Calculated properties

trigonal MnPdPtO$_{6}$ (space group P-31m)
functional: rev-vdW-DF2
remark: not the ground state
conventional cell volume: 204.7 Å³
number of atoms in the cell: 18

Ag2Si (space group P4/nmm)
functional: HSE06
volume of the conventional unit cell (6 atoms): 105.0 Å³